Q: What does r2SCAN+rVV10 give for KLiI2Br6 (P1)?
A: The energy above the convex hull is 74 meV/atom, the cohesive energy E_c is 2.15 eV per atom, the electronic DOS g(E_F) is 0.10 per eV per atom, the Sommerfeld constant without mass enhancement is 2.4 mJ/(mol K²), the ρ is 3.83 g/cm³ and the energy of formation including the spin-orbit interaction is -0.719 eV per atom.

Task: estimate the r2SCAN meta-GGA result for LiCu₅F₁₂ (Cmmm, no. 65).
Answer: energy above the convex hull 17 meV/atom, cohesive energy E_c 3.70 eV per atom, electronic DOS g(E_F) 0.29 per eV per atom, Sommerfeld constant without mass enhancement 12.2 mJ/(mol K²) and ρ 4.57 g/cm³

Task: estimate the r2SCAN meta-GGA result for LaPd9Zn3 (C2/m).
Answer: energy above the convex hull 42 meV/atom, cohesive energy E_c 4.02 eV per atom, electronic DOS g(E_F) 0.35 per eV per atom, Sommerfeld constant without mass enhancement 10.9 mJ/(mol K²) and ρ 10.32 g/cm³

Task: estimate the r2SCAN meta-GGA result for YAu₃Ga₃ (P2₁/m, no. 11).
Answer: energy above the convex hull 8 meV/atom, cohesive energy E_c 3.80 eV per atom, electronic DOS g(E_F) 0.38 per eV per atom, Sommerfeld constant without mass enhancement 6.30 mJ/(mol K²), ρ 11.16 g/cm³ and energy of formation including the spin-orbit interaction -0.552 eV per atom